DFT results

Compound, Space group, Theory, Result
AgCuFe2O4, P-6m2, r²SCAN+U and HSE06, maximum longitudinal piezoelectric coefficient e_33* 0.00 C/m²; maximum longitudinal piezoelectric coefficient d_33* 0.0 pC/N; maximum shear piezoelectric charge constant 0.0 pC/N; hydrostatic piezoelectric strain coefficient (magnitude) 0.0 pC/N; maximum g_33 over all directions 0.1 mV m/N; max. coupling kt² 0.0 %
Ru₃P₂ (ruthenium phosphide), P-3m1, DFT (r2SCAN), K_0 237 GPa